{"compound": "Cmcm Pd3Te2(010) on Pm-3m LiTl(100)", "method": "r2SCAN+rVV10", "work of separation W_sep [J m-2]": 2.08, "minimum interfacial distance [Å]": 2.51, "contact potential difference Φ(Pd3Te2) − Φ(LiTl) [eV]": 1.82}